Computed values

Au3Ag2In (space group P-6m2) / r²SCAN+SOC / conventional cell volume 109.3 Å³ / number of formula units Z 1
cubic gallium arsenide / optB88-vdW / conventional cell volume 193.5 Å³ / number of formula units Z 4
Mn2Mg2S3Se (space group R3m, No. 160) / PET-OMat-S (machine-learned potential) (remark: not the ground state) / cell volume V (hexagonal axes) 563.4 Å³ / number of formula units Z 3
Cu7Mn (space group Fm-3m, No. 225) / r2SCAN / cell volume (Z = 4) 380.8 Å³
iron(II) molybdate (FeMoO4) (space group P2/c, No. 13) / r²SCAN+U / unit cell volume 133.8 Å³ / number of atoms in the cell 12
Ni4DyAs3 (space group P4/mmm, No. 123) / r2SCAN / unit cell volume 118.6 Å³ / number of atoms in the cell 8
Ta4NbMoC6 (space group Cm) / PBEsol / unit cell volume 260.1 Å³ / number of atoms in the cell 24 / volume per atom 10.84 Å³
AgPdEr2 (space group P4/mmm, No. 123) / PBEsol / conventional cell volume (Z = 1) 86.58 Å³
wurtzite HgS (space group P63mc) / PET-OMat-S (machine-learned potential) / cell volume 108.1 Å³ / number of atoms in the cell 4 / volume per atom 27.01 Å³
rock-salt HfN (space group Fm-3m) / PBE+rVV10L / volume of the unit cell 92.64 Å³ / number of atoms in the cell 8
L10 CuAu (space group P4/mmm, No. 123) / EAM (force field) (remark: doubtful: it relaxed to a cell whose proportions differ from the given one's by over 8%) / unit-cell volume (2 atoms) 28.22 Å³
MoZrGe2Si2 (space group Amm2, No. 38) / PBE / volume of the conventional unit cell 191.4 Å³ / number of atoms in the cell 12 / volume per atom 15.95 Å³